DFT results

Q: What does r²SCAN give for Ta6WMo (Cmmm)?
A: The volume of the conventional unit cell is 279.2 Å³, the number of atoms in the cell is 16 and the volume per atom is 17.45 Å³.

Q: What does rigid-ion Morse (force field) give for SrSnO3 (Cmcm)?
A: The cell volume (Z = 4) is 266.8 Å³.

Task: estimate the r2SCAN+rVV10 result for ZnGa(CN2)N (Pmc21).
Answer: cell volume 830.9 Å³, number of formula units Z 12 and volume per atom 11.54 Å³

Task: estimate the GGA-PBEsol result for Hf3Zr2N5 (R-3m).
Answer: cell volume (hexagonal axes) 345.7 Å³ and number of atoms in the cell 30

Task: estimate the GGA-PBE result for NbPO5 (Cc) (remark: doubtful: the cell's symmetry or starting geometry may have kept it from a lower structure).
Answer: cell volume V (Z = 4) 336.0 Å³ and volume per atom 12.00 Å³

Q: What does PET-OMAD-S (machine-learned potential) give for Ca2Cd3Si (R-3m)?
A: The volume of the conventional unit cell (hexagonal axes) is 406.4 Å³ and the number of atoms in the cell is 18.

Task: estimate the GGA-PBE result for CaMnFeP2 (I-4m2).
Answer: unit cell volume (10 atoms) 148.0 Å³

Q: What does r²SCAN give for Sc7Ge4 (C2/m)?
A: The unit cell volume is 450.3 Å³ and the number of atoms in the cell is 22.